{"compound": "tetragonal Gd2YMg2Si3O11N", "space_group": "I-4, no. 82", "method": "r²SCAN+U ΔSCF, scaled to measurement", "predicted lowest Ce³⁺ 4f → 5d excitation energy [eV]": 1.79}
{"compound": "hexagonal Rb2Mo3O9(SeO3)", "space_group": "P6_3, no. 173", "method": "r²SCAN", "electron eff. mass (ab plane) [m₀]": 6.0}